Within DFT-r2SCAN, NbAuB (Cmcm, #63) is found to have a DOS at EF with SOC of 0.32 per eV per atom.